DFT results

GFN1-xTB (tight binding) run on 2H-GaAs finished: cell volume V = 96.26 Å³, number of atoms in the cell = 4
DFT-LDA run on tetragonal double perovskite WCdSr₂O₆ finished: cell volume V (Z = 2) = 263.4 Å³
r²SCAN run on tetragonal AuPdSrAsSb (space group P4/nmm, No. 129) finished: cell volume V = 229.2 Å³, number of atoms in the cell = 10
r²SCAN run on HfTa5C6 (space group C2/m) finished: cell volume V = 271.0 Å³, number of atoms in the cell = 24, volume per atom = 11.29 Å³
r²SCAN run on monoclinic Na₅IO₆ (space group C2/m, No. 12) finished: cell volume V = 293.3 Å³, number of atoms in the cell = 24
MS0 run on monoclinic Zn₂PCl₂ (space group C2/m, No. 12) (remark: doubtful: the cell isn't fully relaxed) finished: cell volume V (20 atoms) = 420.4 Å³
GGA-PBEsol run on tetragonal ScNaRbCsF₆ (space group P4₂/mmc, No. 131) finished: cell volume V (Z = 2) = 327.8 Å³, volume per atom = 16.39 Å³
GGA-PBEsol run on monoclinic ordered K₂Sn₀.₂₅Si₀.₇₅O₃ (space group Pm, No. 6) finished: cell volume V (24 atoms) = 356.9 Å³
r2SCAN+U run on monoclinic NiRaP₂O₇ (space group P2₁/c, No. 14) finished: cell volume V = 612.5 Å³, number of atoms in the cell = 44
GGA-PBE run on delta-NbN finished: cell volume V (8 atoms) = 86.26 Å³
r2SCAN+rVV10 run on TcCCl7 (space group P-1) finished: cell volume V = 1693 Å³, number of atoms in the cell = 72
HSE run on Mg4IrRhGe2 (space group P-6m2) finished: cell volume V (Z = 1) = 137.5 Å³
GGA-PBEsol run on SiO2 (space group P6222) finished: cell volume V (Z = 3) = 124.7 Å³
r²SCAN run on monoclinic Li₆OF₄ (space group C2/m, No. 12) finished: cell volume V = 188.1 Å³, number of formula units Z = 2
r²SCAN run on rhombohedral ZnCu₆ (space group R3̄, No. 148) finished: cell volume V (hexagonal axes, 21 atoms) = 245.8 Å³
r²SCAN run on cubic CoFe₇ (space group Im3̄m, No. 229) finished: cell volume V = 184.6 Å³, number of atoms in the cell = 16